## Cs2YScS4 (space group P-3m1)
PET-OMat-S (machine-learned potential) results
unit cell volume (Z = 1): 222.2 Å³

## PtBiTe (space group Pmn2₁, no. 31)
r2SCAN results
cell volume V (Z = 2): 158.5 Å³
volume per atom: 26.42 Å³

## AuCl (space group Cmcm, no. 63)
r2SCAN+D4 results
unit-cell volume: 194.3 Å³
number of formula units Z: 4
volume per atom: 24.29 Å³

## Na₂SnTeO₆ (space group P3̄1c, no. 163)
r2SCAN results
volume of the unit cell (Z = 2): 264.2 Å³

## TaW₄Co₄ (space group I4/mmm, no. 139)
r2SCAN results
unit cell volume (Z = 2): 243.5 Å³

## WSbO₅ (space group P1̄, no. 2)
r2SCAN+rVV10 results
unit cell volume (Z = 8): 695.0 Å³

## SnZnO2 (space group P4mm)
LDA results
unit cell volume (12 atoms): 190.7 Å³
volume per atom: 15.89 Å³

## BaSrTl₄O₄ (space group P2/m, no. 10)
r2SCAN+rVV10 results
cell volume: 213.6 Å³
number of formula units Z: 1

## SrAg₂SnO₄ (space group C2/m, no. 12)
r2SCAN results
cell volume (Z = 2): 265.3 Å³

## W2MoTe6 (space group Cmcm)
r2SCAN+rVV10 results
cell volume V (Z = 4): 924.8 Å³

## Ti₂RuIr₂Ge₂ (space group I4̄2d, no. 122)
r2SCAN results
unit-cell volume: 429.0 Å³
number of formula units Z: 4

## Zr₃Ga (space group Pm3̄m, no. 221)
PET-MAD-S 1.6 (machine-learned potential) results
unit cell volume: 81.89 Å³
number of formula units Z: 1